Calculated properties

V2O5 (space group P-1)
functional: DFT (r2SCAN)
shear modulus G: 22.7 GPa
tensile modulus: 59.8 GPa
Poisson coefficient: 0.32
calculated density: 3.17 g cm⁻³
bulk modulus: 47.7 GPa
A^U: 2.5
observed: V2O5 (Pmmn): density 3.36 g/cm³ (293 K), bulk modulus 50 GPa